Computed values

According to LDA, K2SnHfSe4 [Imma, No. 74] has a computed bandgap of 0.39 eV.
At the HSE06 level, Sn6GeF16 [C2/c, No. 15] shows a computed bandgap of 4.70 eV.
At the r2SCAN level, InGa2P2As [I-4m2, No. 119] ((001)-plane biaxial strain: +3.6%) shows a computed bandgap of 0.76 eV.
According to HSE06, LaAcMgO4 [Cmcm, No. 63] has a computed bandgap of 3.78 eV.
According to r2SCAN, La12Mn5C15 [P-62m, No. 189] has a computed bandgap of 0.00 eV.
At the PBEsol level, CsAgBr2 [P4/mmm, No. 123] shows a computed bandgap of 1.11 eV.
At the HSE06 level, GeIrS [P2_1/c, No. 14] shows a computed bandgap of 1.51 eV.
According to M11, SiGeN2O [P1, No. 1] ((001)-plane biaxial strain: +0.75%) has a computed bandgap of 10.63 eV.
According to r2SCAN, Y2CoIrB2N2 [P-4m2, No. 115] has a computed bandgap of 0.00 eV.
According to WC, rock salt CrC ((110)-plane biaxial strain: +1.6%) has a computed bandgap of 0.00 eV.
According to DD-PBE0, MgCd3S3Te [Pmn2_1, No. 31] (lattice parameters set to MgHg3S3Te values) has a computed bandgap of 2.53 eV.
According to HSE06, Na4FeS4 [P-42_1c, No. 114] has a computed bandgap of 0.27 eV.
At the HSE06 level, Nb2Pd [Fmmm, No. 69] ((100)-plane biaxial strain: -1%) shows a computed bandgap of 0.00 eV.
According to HSE06, C12H8Ag2FeN8 [C2/c, No. 15] has a computed bandgap of 3.10 eV.
At the HSE06 level, CsRbTeSe [P3m1] shows a computed bandgap of 1.48 eV.
At the HSE06 level, CuZn(SeO3)2 [P21/c] shows a computed bandgap of 3.30 eV.